Calculated properties

cubic Co₆Ta₂B (#225); PBEsol, quasi-harmonic to first order, at constant pressure, with the electrons' part, if any; PBEsol specific heat at constant pressure at 300 K 200.7 J/(mol K)
MgCo (Fd-3m); PBEsol, quasi-harmonic to first order, at constant pressure, with the electrons' part, if any; PBEsol specific heat at constant pressure at 300 K 48.2 J/(mol K)
Co3RuPd2 (P21/m); PBEsol, quasi-harmonic to first order, at constant pressure, with the electrons' part, if any; PBEsol specific heat at constant pressure at 300 K 148.2 J/(mol K)
hexagonal In₄LaBa₂B₄N₄ (#187); PBEsol, quasi-harmonic to first order, at constant pressure, with the electrons' part, if any; PBEsol specific heat at constant pressure at 300 K 267 J/(mol K)
WMn3Al4Si4 (P4/nmm); PBEsol, quasi-harmonic to first order, at constant pressure, with the electrons' part, if any; PBEsol specific heat at constant pressure at 300 K 257 J/(mol K)